Q: What does r²SCAN give for the (0001) surface of hexagonal Mn3Sn in P63/mmc?
A: The E_surf is 1.03 J/m2.